First-principles data

At the r²SCAN+rVV10 level, tetragonal beryllium selenide [P4/nmm] shows an energy above hull of 149 meV/atom, a cohesive energy of 4.09 eV/atom and a density of 3.92 g/cm³. In experiments on BeSe (F-43m), the cohesive energy is 725 kJ/mol (heats of formation). In experiments on BeSe (sphalerite, F-43m), the density is 4.315 g/cm³. At the r2SCAN level, hexagonal RbCeHgO3 [P-62m] shows a net moment of 0.00 μB/atom. At the r2SCAN level, monoclinic Ti6Al3C2N [Cm] (-1.2% biaxial strain in the (010) plane) shows a lowest optical phonon at the zone centre (negative if imaginary) of 178.5 cm⁻¹. According to PBEsol, tetragonal AgMg2AlTe4 [I-42m] (at 1.5 GPa) (remark: without LO-TO splitting) has a top optical phonon of 315 cm-1. According to PBEsol, a C-on-Si substitution in stannite Cu2HgSiTe4 [I-42m] (1 in 4) has a computed gap between filled and empty levels of 0.000 eV. According to r2SCAN, orthorhombic Ce3NS3 [Pnma] has a mean Bader charge (Ce) of 1.87 e, a mean Bader charge (N) of -1.63 e and a mean Bader charge (S) of -1.32 e. According to r²SCAN+rVV10, inverse perovskite La3InO has a colour CIELAB (L*) of 81, a colour CIELAB (a*) of 5 and a colour CIELAB (C*) of 5. At the r2SCAN level, hexagonal Sc2AgAl3 [P-6m2] shows a bulk modulus of 90 GPa.